1. LaInO [P4/nmm]: SevenNet-0 (machine-learned potential) conventional cell volume 144.0 Å³, number of formula units Z 2, volume per atom 24.00 Å³
2. spinel ZnIn2O4: HSEsol conventional cell volume (Z = 8) 692.2 Å³
3. Au2C2N2TeSe [P3m1]: r2SCAN meta-GGA volume of the conventional unit cell 421.8 Å³, number of formula units Z 2, volume per atom 26.36 Å³
4. Ti2GaB2 [P-6m2]: DFT (PBEsol) conventional cell volume 58.25 Å³, number of formula units Z 1
5. K2PbHfTe4 [P2/m]: PET-OMAD-S (machine-learned potential) unit cell volume 271.9 Å³, number of atoms in the cell 8, volume per atom 33.99 Å³
6. Ti5Si2C3 MAX phase: DFT (PBEsol) unit-cell volume (hexagonal axes, 30 atoms) 362.7 Å³
7. MnGe2 [I4/mmm]: r2SCAN meta-GGA (remark: doubtful) unit cell volume 93.75 Å³, number of formula units Z 2, volume per atom 15.62 Å³
8. Cu3W2O9 [Pnma]: r2SCAN+U unit cell volume 781.8 Å³, number of formula units Z 4